Calculated properties

According to PBEsol+DMFT, PdPt4Ni3 [I4/mmm] (+1.5% biaxial strain in the (110) plane) has an electronic heat capacity coefficient γ of 53.344 mJ/(mol K²).
At the PBEsol+DMFT level, VSe4 (vanadium selenide) [#124] shows an electronic heat capacity coefficient γ of 5.020 mJ/(mol K²).
According to PBEsol+DMFT, the (001) surface of Ni2Cu [I41/amd] (10.5 Å film) has an electronic heat capacity coefficient γ of 48.78 mJ/(mol K²).
According to PBEsol+DMFT, Co3Pt2Ni [P3m1] (on the lattice of Ru3Pt2Ni) has an electronic heat capacity coefficient γ of 189.90 mJ/(mol K²).
According to PBEsol+DMFT, a 2D form of Co2AsTe2 (double layer, interlayer rotation 180°, Te–Te eclipsed across the interface) has an electronic heat capacity coefficient γ of 8.210 mJ/(mol K²).
According to PBEsol+DMFT, intermetallic Sr2RhFeSn2 [#115] (remark: not the ground state) has an electronic heat capacity coefficient γ of 36.324 mJ/(mol K²).
At the PBEsol+DMFT level, LaFe2Ge (lanthanum iron germanide) [#194] shows an electronic heat capacity coefficient γ of 54.28 mJ/(mol K²).
At the PBEsol+DMFT level, the (110) surface of CoPdAs6 [C2/m] (8.9 Å film) shows an electronic heat capacity coefficient γ of 5.272 mJ/(mol K²).
According to PBEsol+DMFT, VTe2 (vanadium telluride) [#164] has an electronic heat capacity coefficient γ of 21.849 mJ/(mol K²).
At the PBEsol+DMFT level, intermetallic Co8Pt [#139] shows an electronic heat capacity coefficient γ of 116.10 mJ/(mol K²).
According to PBEsol+DMFT, RuRh8 [I4/mmm] has an electronic heat capacity coefficient γ of 29.043 mJ/(mol K²).
At the PBEsol+DMFT level, intermetallic Co2Cu2Ni3 [#160] shows an electronic heat capacity coefficient γ of 94.15 mJ/(mol K²).
At the PBEsol+DMFT level, intermetallic Co3Ga [#221] shows an electronic heat capacity coefficient γ of 48.20 mJ/(mol K²).
According to PBEsol+DMFT, intermetallic La4Ir3RhAu2 [#8] has an electronic heat capacity coefficient γ of 14.81 mJ/(mol K²).
At the PBEsol+DMFT level, A15 V3Sn [#223] shows an electronic heat capacity coefficient γ of 20.736 mJ/(mol K²).
According to PBEsol+DMFT, intermetallic Mn2Fe3Co5 [#123] has an electronic heat capacity coefficient γ of 96.08 mJ/(mol K²).
At the PBEsol+DMFT level, Cr6GaP (chromium gallium phosphide) [#200] shows an electronic heat capacity coefficient γ of 13.272 mJ/(mol K²).
At the PBEsol+DMFT level, YNb2O6 (yttrium niobium oxide) [#12] shows an electronic heat capacity coefficient γ of 14.805 mJ/(mol K²).
According to PBEsol+DMFT, the (001) surface of TaNb2O6 [P42/mnm] (8.7 Å film) has an electronic heat capacity coefficient γ of 12.618 mJ/(mol K²).
According to PBEsol+DMFT, Ag2Ni2AsP [#99] (in the unit cell of Rh2Ni2AsP) has an electronic heat capacity coefficient γ of 9.252 mJ/(mol K²).
According to PBEsol+DMFT, intermetallic VPd2Ag [#123] has an electronic heat capacity coefficient γ of 12.644 mJ/(mol K²).
According to PBEsol+DMFT, the (100) surface of ScNiCu [Cmcm] (3.9 Å film) has an electronic heat capacity coefficient γ of 6.441 mJ/(mol K²).
According to PBEsol+DMFT, intermetallic Sr3Ni [#182] has an electronic heat capacity coefficient γ of 1.920 mJ/(mol K²).
According to PBEsol+DMFT, Fe3AlGe2 (iron aluminum germanide) [#191] has an electronic heat capacity coefficient γ of 96.54 mJ/(mol K²).